First-principles data

Task: estimate the r2SCAN+D3(BJ) result for C$_{28}$H$_{32}$ZnO$_{9}$ [C2].
Answer: unit cell volume (Z = 2) 1237 Å³

Task: estimate the r2SCAN+U+rVV10 result for cobalt hydroxide fluoride [Pmn2$_{1}$].
Answer: unit cell volume 71.92 Å³, number of atoms in the cell 8 and volume per atom 8.990 Å³

Q: What does GGA-PBE give for Au4AgIn2Sn [Pmm2]?
A: The unit cell volume is 171.7 Å³, the number of atoms in the cell is 8 and the volume per atom is 21.47 Å³.

Q: What does r2SCAN+rVV10 give for TlBi$_{4}$V$_{5}$W$_{4}$O$_{32}$ [P1]?
A: The unit cell volume (46 atoms) is 583.3 Å³ and the volume per atom is 12.68 Å³.

Q: What does PET-OMat-S+D3(BJ) (machine-learned potential) give for elpasolite cesium sodium scandium chloride?
A: The unit cell volume (Z = 4) is 1153 Å³.

Task: estimate the r2SCAN+U result for titanium(III) oxide [Cc].
Answer: unit cell volume (Z = 8) 452.8 Å³

Q: What does MACE-MPA-0 (machine-learned potential) give for KAg$_{2}$AuO$_{2}$ [Imm2] (remark: doubtful: it relaxed to a cell whose proportions differ from the given one's by over 8%)?
A: The unit cell volume (12 atoms) is 252.2 Å³.

Task: estimate the LDA result for MgHg3S2Se2 [Cm].
Answer: unit cell volume 413.0 Å³ and number of atoms in the cell 16

Q: What does r²SCAN give for aluminum nitride [P4$_{2}$/mnm]?
A: The unit cell volume (8 atoms) is 86.43 Å³.

Q: What does PET-OMat-S+D3(BJ) (machine-learned potential) give for ilmenite-type CuVO$_{3}$ [R$\bar{3}$]?
A: The unit cell volume (hexagonal axes, Z = 6) is 300.7 Å³.

Task: estimate the r2SCAN+rVV10 result for Mn$_{2}$PtBe$_{2}$ [Cmmm].
Answer: unit cell volume 235.6 Å³ and number of formula units Z 4

Task: estimate the GGA-PBEsol result for ZrNbO4 [C2/m].
Answer: unit cell volume (24 atoms) 316.7 Å³